DFT results

monoclinic Ca2N2S (space group C2/c, no. 15); DFT-r2SCAN; volume of the unit cell (Z = 4) 349.7 Å³
BaSrNH (space group Cm); PET-MAD-S 1.6+D3(BJ) (machine-learned potential); volume of the unit cell (24 atoms) 500.9 Å³; volume per atom 20.87 Å³
In2Te (space group P63/mmc); DFT (LDA); unit cell volume 176.3 Å³; number of formula units Z 2; volume per atom 29.39 Å³
trigonal BBrGe2O3 (space group P321, no. 150); r²SCAN+rVV10; unit cell volume (7 atoms) 115.4 Å³